DFT results

We ran PBE0 on a vacancy of Si next to interstitial H in ZrSiO4 (space group I41/amd) (remark: the host may rearrange around v_Si–H_i(0)) and found that its transition level above valence band (0/-3) is 2.93 eV. We ran r2SCAN with HSE06 band edges on indium replacing cadmium (InCd) in černýite (Cu2CdSnS4) and found that its transition level above valence band (+1/0) is 1.05 eV and its transition level below conduction band (+1/0) is 0.01 eV. When the barium–barium complex (BaHf–BaHf) in monoclinic HfO2 (space group P21/c) is calculated with HSE06 (remark: Ba_Hf–Ba_Hf(-2) has rearranged away from the named sites), the transition level above valence band (0/-2) is 1.88 eV, the transition level below conduction band (0/-2) is 3.80 eV, the transition level above valence band (-2/-4) is 2.09 eV and the transition level below conduction band (-2/-4) is 3.60 eV. We ran r2SCAN with HSE06 band edges on interstitial H in Sr2GeO4 (space group Fddd) (remark: further charges may be stable) and found that its transition level above valence band (+1/-1) is 3.98 eV and its transition level below conduction band (+1/-1) is 1.25 eV. We ran HSE06 on a vacancy on the arsenic sublattice (VAs) in Sr3Al2As4 (space group C2/c) (at (0.16, 0.08, 0.57), Wyckoff 8f) (remark: further charges may be stable) and found that its transition level above valence band (0/-1) is 1.33 eV and its transition level below conduction band (0/-1) is 0.45 eV. When vanadium replacing arsenic in stibioclaudetite (SbAsO3) (space group P21/c) is calculated with r2SCAN+rVV10 with HSE06 band edges, the transition level above valence band (+2/+1) is 1.27 eV, the transition level below conduction band (+2/+1) is 3.23 eV, the transition level above valence band (+1/0) is 1.99 eV, the transition level below conduction band (+1/0) is 2.51 eV, the transition level above valence band (0/-1) is 3.34 eV and the transition level below conduction band (0/-1) is 1.16 eV. We ran HSE06 on a vacancy on the silicon sublattice (VSi) in chalcopyrite ZnSiAs2 (remark: further charges may be stable) and found that its transition level above valence band (+2/+1) is 0.20 eV, its transition level below conduction band (+2/+1) is 1.57 eV, its transition level above valence band (+1/0) is 0.43 eV, its transition level below conduction band (+1/0) is 1.34 eV, its transition level above valence band (0/-3) is 1.25 eV and its transition level below conduction band (0/-3) is 0.51 eV. When a vacancy on the fluorine sublattice (VF) in BaZnAsF (space group P4/nmm) is calculated with HSE06, the transition level above valence band (+1/0) is 0.99 eV and the transition level below conduction band (+1/0) is 0.01 eV. We ran r2SCAN+rVV10 with HSE06 band edges on aluminum replacing magnesium (AlMg) in MgCdTe2 (space group P3m1) and found that its transition level above valence band (+1/0) is 2.19 eV and its transition level below conduction band (+1/0) is 0.03 eV. When an oxygen self-interstitial (O(i)) in tetragonal LaOF (space group P4/nmm) is calculated with r2SCAN with HSE06 band edges (remark: further charges may be stable), the transition level above valence band (+2/0) is 0.97 eV and the transition level below conduction band (+2/0) is 5.39 eV. We ran r2SCAN+rVV10 with HSE06 band edges on Sn vacancy in CaCdSn2Se4 (space group P2/m) (site 1f at 0 0.5 0.5) (remark: Its formation energy is below zero at every Fermi level, so either the crystal takes up this defect in bulk, or a competing phase that would limit it isn't listed) and found that its transition level above valence band (0/-1) is 0.00 eV, its transition level below conduction band (0/-1) is 0.27 eV, its transition level above valence band (-1/-2) is 0.00 eV and its transition level below conduction band (-1/-2) is 0.27 eV. We ran HSE06 on a tellurium self-interstitial (Te(i)) in ScSb3Te6 (space group R-3m) (remark: further charges may be stable) and found that its transition level above valence band (+4/0) is 0.26 eV and its transition level below conduction band (+4/0) is 0.76 eV. We ran r2SCAN+rVV10 with HSE06 band edges on a gold self-interstitial (Au(i)) in Au3NbTe4 (space group P-43m) (remark: further charges may be stable) and found that its transition level above valence band (+1/0) is 0.89 eV and its transition level below conduction band (+1/0) is 0.69 eV. When Te on Sb's site in Rb2Sb2Se3S (space group P1) (site 1a at 0.57 0.44 0.99) is calculated with HSE06, the transition level above valence band (+1/-1) is 1.12 eV and the transition level below conduction band (+1/-1) is 1.03 eV. When a vacancy on the gallium sublattice (VGa) in K6Na3GaSb4 (space group P63/mmc) is calculated with r2SCAN+rVV10 with HSE06 band edges (remark: further charges may be stable), the transition level above valence band (+2/+1) is 0.14 eV, the transition level below conduction band (+2/+1) is 1.24 eV, the transition level above valence band (+1/-1) is 1.02 eV and the transition level below conduction band (+1/-1) is 0.36 eV. When Sn on Ga's site in α-Ga2O3 (space group R-3c) is calculated with HSE06 (remark: further charges may be stable), the transition level above valence band (+1/0) is 4.60 eV and the transition level below conduction band (+1/0) is 0.02 eV. As measured, Ga2O3 (β, C2/m) has a defect level below the conduction band of 10 meV (for Sn, donor, activation energy). We ran HSE06 on magnesium replacing thulium (MgTm) in TmAgSe2 (space group P212121) (remark: 4f levels left out) and found that its transition level above valence band (0/-1) is 0.03 eV and its transition level below conduction band (0/-1) is 2.02 eV. When I on Te's site in wurtzite MgTe (space group P63mc) is calculated with r2SCAN+rVV10 with HSE06 band edges (remark: further charges may be stable), the transition level above valence band (+1/-1) is 3.25 eV and the transition level below conduction band (+1/-1) is 0.12 eV. When Si on Be's site in BeZnSi2P4 (space group I-4) is calculated with HSE06 (remark: further charges may be stable), the transition level above valence band (+2/+1) is 1.44 eV and the transition level below conduction band (+2/+1) is 0.53 eV. When an oxygen self-interstitial (O(i)) in BaTeO3 (space group P21/m) is calculated with r2SCAN with HSE06 band edges (remark: further charges may be stable), the transition level above valence band (-1/-2) is 2.50 eV and the transition level below conduction band (-1/-2) is 1.40 eV. When a vacancy on the phosphorus sublattice (VP) in HgP2 (space group Pna21) (at (0.01, 0.73, 0.15), Wyckoff 4a) is calculated with DD-RSH-CAM (remark: further charges may be stable), the transition level above valence band (+1/0) is 0.77 eV, the transition level below conduction band (+1/0) is 1.12 eV, the transition level above valence band (0/-1) is 0.86 eV and the transition level below conduction band (0/-1) is 1.03 eV. We ran r2SCAN+rVV10 with HSE06 band edges on Pd on Ge's site in PdGeS3 (space group C2/m) and found that its transition level above valence band (+1/0) is 0.45 eV, its transition level below conduction band (+1/0) is 1.78 eV, its transition level above valence band (0/-1) is 1.13 eV, its transition level below conduction band (0/-1) is 1.09 eV, its transition level above valence band (-1/-2) is 1.94 eV and its transition level below conduction band (-1/-2) is 0.29 eV. When Ag on Cd's site next to Na on Cd's site in zinc-blende CdTe (space group F-43m) is calculated with r2SCAN, the transition level above valence band (0/-2) is 0.34 eV. When Al on Zn's site in HgZn2Te3 (space group Cc) (site 4a at 0.0 0.42 0.0) is calculated with HSE06, the transition level above valence band (+1/0) is 1.44 eV and the transition level below conduction band (+1/0) is 0.00 eV. When lithium replacing zinc (LiZn) in ZnTiF6 (space group R-3) is calculated with r2SCAN with HSE06 band edges (remark: further charges may be stable), the transition level above valence band (0/-1) is 1.77 eV and the transition level below conduction band (0/-1) is 4.77 eV. When a vacancy on the silver sublattice (VAg) in Ag2SnTe2S (space group Cmc21) is calculated with HSE06, the transition level above valence band (0/-1) is 0.07 eV and the transition level below conduction band (0/-1) is 0.52 eV. We ran r2SCAN on the cadmium–germanium complex (CdGa–GeGa) in GaN and found that its transition level above valence band (+1/0) is -0.09 eV. We ran HSE06 on the magnesium–nitrogen complex (MgAl–NO) in α-Al2O3 (space group R-3c) and found that its transition level above valence band (0/-1) is 1.92 eV and its transition level below conduction band (0/-1) is 6.18 eV. When a vacancy on the tin site (VSn) in amorphous O-Sn (33.3 at.% Sn, balance O) (site-to-site average) is calculated with HSE06 (remark: this method failed its lab check; a learned potential made the glass; often metastable), the transition level above valence band (-2/-3) is 2.72 eV, the transition level below conduction band (-2/-3) is -0.42 eV, the transition level above valence band (-2/-4) is 2.40 eV and the transition level below conduction band (-2/-4) is -0.09 eV. When As on Si's site next to P on Si's site in α-quartz SiO2 (space group P3221) is calculated with HSE06 (remark: the host may rearrange around As_Si–P_Si(0)), the transition level above valence band (+2/0) is 2.81 eV and the transition level below conduction band (+2/0) is 4.97 eV. When a vacancy on the lithium sublattice (VLi) in LiBeN (space group P21/c) is calculated with r2SCAN with HSE06 band edges (remark: further charges may be stable), the transition level above valence band (0/-1) is 0.81 eV and the transition level below conduction band (0/-1) is 3.09 eV. We ran DD-RSH-CAM on fluorine replacing sulfur (FS) in Sc2S3 (space group Fddd) (16e Wyckoff site, (x, y, z) = (0.37, 0.12, 0.12)) (remark: further charges may be stable) and found that its transition level above valence band (+1/0) is 2.35 eV and its transition level below conduction band (+1/0) is 0.02 eV.